crystal & symmetry & theory & Pugh's ratio B/G & longitudinal sound velocity [km s⁻¹] & transverse sound velocity [km s⁻¹] & average speed of sound [km s⁻¹] & Debye temperature [K] & minimum lattice thermal conductivity [W/m-K] \\
\hline
TlSbO$_{3}$ & P$\bar{3}$1c, #163 & r2SCAN+rVV10 & 1.68 & 3.29 & 1.89 & 2.10 & 242 & 0.59 \\
GaRuCrHf & F$\bar{4}$3m, #216 & r²SCAN & 1.80 & 5.24 & 2.96 & 3.30 & 395 & 1.0 \\